DFT-r2SCAN gives AgMn4S8 (F-43m) a silver 4d density of states at the Fermi energy per eV per silver atom of 0.067, a manganese 3d density of states at the Fermi energy per eV per manganese atom of 0.37 and a sulfur 3p density of states at the Fermi energy per eV per sulfur atom of 0.31.
DFT-r2SCAN predicts that Zr5CoSb3 (P63/mcm, hexagonal) has a zirconium 4d density of states at the Fermi energy per eV per zirconium atom of 0.68, a cobalt 3d density of states at the Fermi energy per eV per cobalt atom of 0.67, an antimony 5s density of states at the Fermi energy per eV per antimony atom of 0.011 and an antimony 5p density of states at the Fermi energy per eV per antimony atom of 0.098.
DFT-r2SCAN predicts that CaLaSi3 (Cmcm, orthorhombic) has a calcium 3d density of states at the Fermi energy per eV per calcium atom of 0.43, a lanthanum 5d density of states at the Fermi energy per eV per lanthanum atom of 0.46, a lanthanum 4f density of states at the Fermi energy per eV per lanthanum atom of 0.17 and a silicon 3p density of states at the Fermi energy per eV per silicon atom of 0.24.
DFT-r2SCAN predicts that Ca4Ni3Zn (Pmm2, orthorhombic) has a calcium 3d density of states at the Fermi energy per eV per calcium atom of 0.32, a nickel 3d density of states at the Fermi energy per eV per nickel atom of 0.63 and a zinc 3d density of states at the Fermi energy per eV per zinc atom of 0.008.
DFT-r2SCAN predicts that Sc4SnN2S (P-6m2, hexagonal) has a scandium 3d density of states at the Fermi energy per eV per scandium atom of 0.59, a tin 5s density of states at the Fermi energy per eV per tin atom of 0.015, a tin 5p density of states at the Fermi energy per eV per tin atom of 0.13, a nitrogen 2p density of states at the Fermi energy per eV per nitrogen atom of 0.028 and a sulfur 3p density of states at the Fermi energy per eV per sulfur atom of 0.038.
DFT-r2SCAN gives Pd2SnGe (P21/m) a palladium 4d density of states at the Fermi energy per eV per palladium atom of 0.18, a tin 5s density of states at the Fermi energy per eV per tin atom of 0.079, a tin 5p density of states at the Fermi energy per eV per tin atom of 0.28, a germanium 4s density of states at the Fermi energy per eV per germanium atom of 0.091 and a germanium 4p density of states at the Fermi energy per eV per germanium atom of 0.30.
DFT-r2SCAN gives PuB4 (plutonium tetraboride) (P4/mbm, tetragonal) a plutonium 6d density of states at the Fermi energy per eV per plutonium atom of 0.12, a plutonium 5f density of states at the Fermi energy per eV per plutonium atom of 1.23 and a boron 2p density of states at the Fermi energy per eV per boron atom of 0.029.
DFT-r2SCAN gives Li3Cu2Ge2 (R-3m, rhombohedral) a copper 3d density of states at the Fermi energy per eV per copper atom of 0.12, a germanium 4s density of states at the Fermi energy per eV per germanium atom of 0.032 and a germanium 4p density of states at the Fermi energy per eV per germanium atom of 0.55.
DFT-r2SCAN gives ordered In0.2Ga0.4Al0.4 (C2/m, monoclinic) an indium 5s density of states at the Fermi energy per eV per indium atom of 0.19, an indium 5p density of states at the Fermi energy per eV per indium atom of 0.20, a gallium 4s density of states at the Fermi energy per eV per gallium atom of 0.056, a gallium 4p density of states at the Fermi energy per eV per gallium atom of 0.25 and an aluminum 3p density of states at the Fermi energy per eV per aluminum atom of 0.21.
DFT-r2SCAN gives CrNi3Pt (C2/m) a chromium 3d density of states at the Fermi energy per eV per chromium atom of 0.81, a nickel 3d density of states at the Fermi energy per eV per nickel atom of 1.07 and a platinum 5d density of states at the Fermi energy per eV per platinum atom of 0.41.
DFT-r2SCAN predicts that Nb2Mo4Ge3C3 (C2/c) has a niobium 4d density of states at the Fermi energy per eV per niobium atom of 0.64, a molybdenum 4d density of states at the Fermi energy per eV per molybdenum atom of 1.09, a germanium 4s density of states at the Fermi energy per eV per germanium atom of 0.033, a germanium 4p density of states at the Fermi energy per eV per germanium atom of 0.25 and a carbon 2p density of states at the Fermi energy per eV per carbon atom of 0.12.
DFT-r2SCAN predicts that NaCuTiTeSe2 (P21/m) has a copper 3d density of states at the Fermi energy per eV per copper atom of 0.074, a titanium 3d density of states at the Fermi energy per eV per titanium atom of 0.69, a tellurium 5s density of states at the Fermi energy per eV per tellurium atom of 0.001, a tellurium 5p density of states at the Fermi energy per eV per tellurium atom of 0.18 and a selenium 4p density of states at the Fermi energy per eV per selenium atom of 0.043.
DFT-r2SCAN predicts that Ti7As4 (C2/m, monoclinic) has a titanium 3d density of states at the Fermi energy per eV per titanium atom of 0.92, an arsenic 4s density of states at the Fermi energy per eV per arsenic atom of 0.006 and an arsenic 4p density of states at the Fermi energy per eV per arsenic atom of 0.059.
r2SCAN+rVV10 gives La4NiSe3 (P2/c, monoclinic) a lanthanum 5d density of states at the Fermi energy per eV per lanthanum atom of 0.69, a lanthanum 4f density of states at the Fermi energy per eV per lanthanum atom of 0.074, a nickel 3d density of states at the Fermi energy per eV per nickel atom of 0.17 and a selenium 4p density of states at the Fermi energy per eV per selenium atom of 0.055.
DFT-r2SCAN predicts that In2Sn7 (P-31m, trigonal) has an indium 5s density of states at the Fermi energy per eV per indium atom of 0.15, an indium 5p density of states at the Fermi energy per eV per indium atom of 0.27, a tin 5s density of states at the Fermi energy per eV per tin atom of 0.083 and a tin 5p density of states at the Fermi energy per eV per tin atom of 0.39.
DFT-r2SCAN gives NiCu6Ga (I4/mmm, tetragonal) a nickel 3d density of states at the Fermi energy per eV per nickel atom of 0.49, a copper 3d density of states at the Fermi energy per eV per copper atom of 0.11, a gallium 4s density of states at the Fermi energy per eV per gallium atom of 0.12 and a gallium 4p density of states at the Fermi energy per eV per gallium atom of 0.32.
DFT-r2SCAN gives LaRhAs (P-6m2, hexagonal) a lanthanum 5d density of states at the Fermi energy per eV per lanthanum atom of 0.42, a lanthanum 4f density of states at the Fermi energy per eV per lanthanum atom of 0.085, a rhodium 4d density of states at the Fermi energy per eV per rhodium atom of 0.82, an arsenic 4s density of states at the Fermi energy per eV per arsenic atom of 0.023 and an arsenic 4p density of states at the Fermi energy per eV per arsenic atom of 0.52.
r2SCAN+rVV10 predicts that La6Ir2Se3S (C2/m, monoclinic) has a lanthanum 5d density of states at the Fermi energy per eV per lanthanum atom of 0.77, a lanthanum 4f density of states at the Fermi energy per eV per lanthanum atom of 0.089, an iridium 5d density of states at the Fermi energy per eV per iridium atom of 0.13, a selenium 4p density of states at the Fermi energy per eV per selenium atom of 0.12 and a sulfur 3p density of states at the Fermi energy per eV per sulfur atom of 0.039.
DFT-r2SCAN gives Y2Mn3Al9 (Cmcm) an yttrium 4d density of states at the Fermi energy per eV per yttrium atom of 0.29, a manganese 3d density of states at the Fermi energy per eV per manganese atom of 0.75 and an aluminum 3p density of states at the Fermi energy per eV per aluminum atom of 0.13.
DFT-r2SCAN gives Fe2SbSe3 (Pm, monoclinic) an iron 3d density of states at the Fermi energy per eV per iron atom of 0.98, an antimony 5s density of states at the Fermi energy per eV per antimony atom of 0.033, an antimony 5p density of states at the Fermi energy per eV per antimony atom of 0.32 and a selenium 4p density of states at the Fermi energy per eV per selenium atom of 0.28.
DFT-r2SCAN gives Pd8In2As (Immm, orthorhombic) a palladium 4d density of states at the Fermi energy per eV per palladium atom of 0.30, an indium 5s density of states at the Fermi energy per eV per indium atom of 0.076, an indium 5p density of states at the Fermi energy per eV per indium atom of 0.40, an arsenic 4s density of states at the Fermi energy per eV per arsenic atom of 0.051 and an arsenic 4p density of states at the Fermi energy per eV per arsenic atom of 0.54.
DFT-r2SCAN gives AgAu5Ga2 (Immm, orthorhombic) a silver 4d density of states at the Fermi energy per eV per silver atom of 0.059, a gold 5d density of states at the Fermi energy per eV per gold atom of 0.10, a gallium 4s density of states at the Fermi energy per eV per gallium atom of 0.12 and a gallium 4p density of states at the Fermi energy per eV per gallium atom of 0.46.
DFT-r2SCAN predicts that Sc2Pt3Ge2 (Pbam, orthorhombic) has a scandium 3d density of states at the Fermi energy per eV per scandium atom of 0.31, a platinum 5d density of states at the Fermi energy per eV per platinum atom of 0.14, a germanium 4s density of states at the Fermi energy per eV per germanium atom of 0.013 and a germanium 4p density of states at the Fermi energy per eV per germanium atom of 0.18.
DFT-r2SCAN predicts that Gd4C2Cl3 (Pnma, orthorhombic) has a gadolinium 5d density of states at the Fermi energy per eV per gadolinium atom of 0.42, a gadolinium 4f density of states at the Fermi energy per eV per gadolinium atom of 0.009, a carbon 2p density of states at the Fermi energy per eV per carbon atom of 0.050 and a chlorine 3p density of states at the Fermi energy per eV per chlorine atom of 0.022.